Computed values

When monoclinic Sn$_{6}$Ni$_{3}$CoY (space group Cm, monoclinic) is calculated with DFT-PBEsol, the density of states within about 0.4 eV of the Fermi level is 0.583 states/eV per atom.
When the $\mathrm{Rh_{Fe}}$ defect in trigonal Fe$_{2}$ZrSr$_{3}$O$_{9}$ (space group P$\bar{3}$m1, trigonal) (1 out of 6) is calculated with AM05, the density of states within about 0.4 eV of the Fermi level is 0.247 states/eV per atom, the spin polarisation near the Fermi level is -17.28 %, the net spin moment of the cell is 18.36 μB and the largest spin moment on one atom is 3.274 μB.
When Cd substituting for Cu (site 1 of 2) in Ti2IrNiCu2Al2 (space group P-4m2) (1 in 8) is calculated with DFT (r2SCAN), the density of states within about 0.4 eV of the Fermi level is 0.518 states/eV per atom.
When Cu substituting for Ni in BaCaNi2Si2 (space group P4mm) (1 in 8) is calculated with rev-vdW-DF2, the density of states within about 0.4 eV of the Fermi level is 0.684 states/eV per atom.